Calculations on ZrAuCu4 (space group F-43m) with AM05 yield a cell volume V of 325.7 Å³ and a number of atoms in the cell of 24.
With DFT (PBEsol), we obtain for alpha-MgSO4 a cell volume V of 282.5 Å³ and a number of formula units Z of 4.
With MACE-MPA-0 (machine-learned potential), we obtain for monoclinic SnPb2CaTe4 (space group P2/m) a cell volume V (8 atoms) of 275.5 Å³.
With GFN1-xTB (tight binding), we obtain for orthorhombic Sn3Si5 (space group Pmm2) a cell volume V of 203.8 Å³ and a number of atoms in the cell of 8.
Calculations on fcc Li with SCAN yield a cell volume V (4 atoms) of 83.49 Å³.
With EAM (force field), we obtain for cubic AlCoNi (space group F-43m) a cell volume V of 183.1 Å³ and a number of formula units Z of 4.
With AM05, we obtain for SnPb3S3Se (space group Cm) a cell volume V (Z = 2) of 415.1 Å³.
Calculations on monoclinic Au2TeS2 (space group P2/c) with r²SCAN+rVV10 yield a cell volume V of 245.1 Å³ and a number of atoms in the cell of 10.
Calculations on hexagonal Ga3Al3Zn2Fe (space group P-62m) with PET-OMat-S (machine-learned potential) yield a cell volume V (9 atoms) of 140.7 Å³.
Calculations on rhombohedral C4Si (space group R-3m) with r2SCAN meta-GGA yield a cell volume V (hexagonal axes, 30 atoms) of 227.4 Å³.
With HSE06 hybrid DFT, we obtain for tetragonal Mo2TaHfGe2 (space group P4mm) a cell volume V (6 atoms) of 99.47 Å³.
Calculations on RbTlS (space group P3m1) with DFT-LDA yield a cell volume V (Z = 1) of 93.08 Å³.
Calculations on orthorhombic InZnNO (space group Pmc2_1) with PET-OMat-S (machine-learned potential) yield a cell volume V (8 atoms) of 115.1 Å³.
Calculations on hexagonal InMgLi (space group P6_3/mmc) with r²SCAN+rVV10 yield a cell volume V of 128.5 Å³ and a number of atoms in the cell of 6.
With r²SCANh, we obtain for K7PbBi2B15O30 (space group R32) a cell volume V (hexagonal axes, Z = 3) of 2356 Å³ and a volume per atom of 14.28 Å³.
Calculations on monoclinic ZrHf5C4N2 (space group C2/m) with BEEF-vdW yield a cell volume V of 297.4 Å³ and a number of formula units Z of 2.